According to HSE06+D3, MnRuO₃(SO₄) (P3̄, no. 147) has a unit cell volume of 217.8 Å³ and a number of formula units Z of 2.